With r2SCAN+U, we obtain for a random substitutional alloy of Ni$_{0.938}$Sn$_{0.062}$O (space group Fm-3m) an average magnitude of the local Ni spin moment (atomic spheres) of 1.65 μ_B.
Calculations on a random substitutional alloy of In$_{0.938}$Mn$_{0.062}$N (space group P6$_{3}$mc) with r²SCAN yield an average magnitude of the local Mn spin moment (atomic spheres) of 3.17 μ_B.